When holes in MgZnO2 (Pmc21) is calculated with PBEsol on HSE06 bands + SOC, the drift mobility at 300 K (a) is 9.8 cm²/(V s), the drift mobility at 300 K (b) is 1.5 cm²/(V s) and the drift mobility at 300 K (c) is 4.3 cm²/(V s).